r2SCAN meta-GGA run on Si5CSn4 [R3m] finished: volume = 23.5 Å³/atom
MEAM (force field) run on Mn2FeCo [Imm2] finished: volume = 11.7 Å³/atom